First-principles data

Y2Ag (Cmcm) by r²SCAN -> CIELAB lightness 77, color coordinate a* -2, color parameter b* 0.00, CIELAB chroma C* 2
Bi$_{3}$Y$_{8}$Te$_{4}$Se (R$\bar{3}$m) by r2SCAN+rVV10 -> CIELAB lightness 61, color coordinate a* -2, color parameter b* -2, CIELAB chroma C* 3
In$_{3}$AgZr$_{4}$ (I4/mmm) by r²SCAN -> CIELAB lightness 73, color coordinate a* 1, color parameter b* -1, CIELAB chroma C* 1
Sc3Hf3TiN8 (R-3m) by r²SCAN -> CIELAB lightness 56, color coordinate a* -3, color parameter b* -16, CIELAB chroma C* 16
In$_{6}$Mg$_{5}$ (C2/m) by r²SCAN -> CIELAB lightness 93, color coordinate a* 0.00, color parameter b* -1, CIELAB chroma C* 1
In$_{2}$Ag$_{2}$Mg$_{2}$Ba (R$\bar{3}$m) by r²SCAN -> CIELAB lightness 75, color coordinate a* -1, color parameter b* -4, CIELAB chroma C* 4
YPdPtAl (P-6m2) by r²SCAN -> CIELAB lightness 75, color coordinate a* 13, color parameter b* 12, CIELAB chroma C* 18
ZnCu$_{3}$Ba$_{2}$Ge$_{4}$ (P$\bar{4}$m2) by r²SCAN -> CIELAB lightness 70, color coordinate a* 8, color parameter b* 1, CIELAB chroma C* 8
Pd$_{4}$Ba$_{2}$As$_{3}$P (P$\bar{4}$m2) by r²SCAN -> CIELAB lightness 73, color coordinate a* 5, color parameter b* 30, CIELAB chroma C* 31
ordered MgIn$_{0.25}$Ga$_{0.75}$ (P4/mmm) by r²SCAN -> CIELAB lightness 87, color coordinate a* 30, color parameter b* -2, CIELAB chroma C* 30
Mg2TiRh4Sn (P4/mmm) by r²SCAN -> CIELAB lightness 78, color coordinate a* -2, color parameter b* 2, CIELAB chroma C* 3
Pt$_{5}$Ta$_{3}$ (P4/mmm) by r²SCAN -> CIELAB lightness 74, color coordinate a* -1, color parameter b* -3, CIELAB chroma C* 3
Ba2CuAg (Amm2) by r²SCAN -> CIELAB lightness 77, color coordinate a* -1, color parameter b* 13, CIELAB chroma C* 13
GaPd$_{14}$Mg (P4/mmm) by r²SCAN -> CIELAB lightness 85, color coordinate a* 1, color parameter b* 4, CIELAB chroma C* 4
In$_{2}$CuPd$_{9}$ (P4/mmm) by r²SCAN -> CIELAB lightness 83, color coordinate a* 0.00, color parameter b* 5, CIELAB chroma C* 5
La4RuPd3 (Pmm2) by r²SCAN -> CIELAB lightness 77, color coordinate a* 0.00, color parameter b* 5, CIELAB chroma C* 5
ScMg2Pd3 (Cmmm) by r²SCAN -> CIELAB lightness 79, color coordinate a* 6, color parameter b* 11, CIELAB chroma C* 12
Ag$_{5}$SbSe$_{5}$ (C2/m) by r²SCAN -> CIELAB lightness 67, color coordinate a* 1, color parameter b* -1, CIELAB chroma C* 1
NiY$_{3}$Ge$_{3}$ (C2/m) by r²SCAN -> CIELAB lightness 71, color coordinate a* 0.00, color parameter b* 1, CIELAB chroma C* 1
CuPd$_{3}$Hf$_{8}$ (P4/mmm) by r²SCAN -> CIELAB lightness 79, color coordinate a* 3, color parameter b* 1, CIELAB chroma C* 3
NbReSi (Ima2) by r²SCAN -> CIELAB lightness 80, color coordinate a* -2, color parameter b* 2, CIELAB chroma C* 3
CaRhZn11 (C2/m) by r²SCAN -> CIELAB lightness 85, color coordinate a* 1, color parameter b* 4, CIELAB chroma C* 4
Al$_{4}$GaAg$_{3}$La$_{2}$ (P$\bar{4}$m2) by r²SCAN -> CIELAB lightness 79, color coordinate a* 1, color parameter b* 1, CIELAB chroma C* 1
Cu$_{2}$Ir$_{2}$Y$_{3}$Si$_{4}$ (Immm) by r²SCAN -> CIELAB lightness 72, color coordinate a* 1, color parameter b* 8, CIELAB chroma C* 8